Calculated properties

| formula | space group | method | result |
|---|---|---|---|
| ordered Zn$_{0.5}$Hg$_{0.5}$S$_{0.25}$Se$_{0.25}$Te$_{0.5}$ | Cmm2 | PBEsol | unit cell volume 436.1 Å³; number of atoms in the cell 16 |
| Mg2Cd3TeS4 | I-4m2 | r2SCAN | unit cell volume (20 atoms) 519.2 Å³ |